{"formula": "cristobalite-type BPO4", "sg": "I-4", "xc": "DFT-r2SCAN", "conventional cell volume [Å³]": 126.3, "number of formula units Z": 2, "volume per atom [Å³]": 10.53}
{"formula": "orthorhombic HfZn16", "sg": "Cmcm", "xc": "DFT-r2SCAN", "volume of the unit cell [Å³]": 1007, "number of atoms in the cell": 68}
{"formula": "tetragonal Hf3ZrO8", "sg": "I-42m", "xc": "r²SCAN+SOC", "unit cell volume [Å³]": 267.4, "number of formula units Z": 2}
{"formula": "tetragonal SrCo2As2", "sg": "I4/mmm", "xc": "SevenNet-l3i5 (machine-learned potential)", "volume of the unit cell (10 atoms) [Å³]": 184.3}